First-principles data

- TaW3SSe7 (Cm): optB86b-vdW (remark: doubtful: it includes the strain energy of another functional's geometry) heat of formation -0.7 eV atom⁻¹
- Sc$_{2}$NiSi$_{3}$ (Fmmm): r2SCAN meta-GGA heat of formation -0.8 eV atom⁻¹
- LiAgSe (P63/mmc): PET-MAD-S 1.6 (machine-learned potential) heat of formation -0.6 eV atom⁻¹
- NbRuZn (P6$_{3}$/mmc): MACE-MPA-0 (machine-learned potential) heat of formation 0.1 eV atom⁻¹
- Ba$_{3}$Mn$_{2}$S$_{6}$ (I4/mmm), ferromagnetic order: BEEF-vdW (remark: doubtful: it includes the strain energy of another functional's geometry) heat of formation -1.5 eV atom⁻¹
- CaAgIn$_{5}$ (P4/mmm): optPBE-vdW heat of formation -0.2 eV atom⁻¹
- C12H32N2Se9 (C2): r2SCAN+D3(BJ) heat of formation -0.1 eV atom⁻¹
- PbSeS (Ima2): PET-MAD-S 1.6 (machine-learned potential) heat of formation -0.4 eV atom⁻¹
- PdAsO4 (Pnc2): r2SCAN meta-GGA heat of formation -0.8 eV atom⁻¹
- Mn$_{3}$As$_{2}$ (C2/m): r2SCAN+rVV10 heat of formation -0.3 eV atom⁻¹
- Cs$_{3}$BC$_{7}$ (C222$_{1}$): r2SCAN+rVV10 heat of formation -0.1 eV atom⁻¹
- TiCo3B (P4/mbm): r2SCAN meta-GGA heat of formation -0.4 eV atom⁻¹
- BaSr$_{3}$Pt$_{5}$ (Cmcm): r2SCAN meta-GGA heat of formation -0.9 eV atom⁻¹
- Y$_{4}$AuZn$_{2}$Al (R$\bar{3}$m): r2SCAN meta-GGA heat of formation -0.6 eV atom⁻¹
- RbKZn$_{2}$Bi$_{2}$ (P$\bar{3}$m1): DFT (PBEsol) heat of formation -0.3 eV atom⁻¹
- Zn$_{4}$Se$_{3}$S (P$\bar{4}$3m): r2SCAN meta-GGA heat of formation -0.9 eV atom⁻¹